Task: estimate the DFT (r2SCAN) result for Sb-121 Moessbauer spectrometry of zirconium indium antimonide (Zr2InSb3) (P-4m2, tetragonal).
Answer: mean isomer shift δ with respect to InSb 0.55 mm/s